- OTi12Zr6 [R-3m]: r2SCAN unit cell volume (hexagonal axes, Z = 3) 1055 Å³
- Be3MgSe4 [I-42m]: r2SCANh unit-cell volume 308.2 Å³, number of atoms in the cell 16, volume per atom 19.26 Å³
- AlH4Tl [C2/c]: SevenNet-l3i5 (machine-learned potential) volume of the conventional unit cell (Z = 4) 307.3 Å³
- CsF6TlZr [P312]: PBEsol conventional cell volume (Z = 1) 213.8 Å³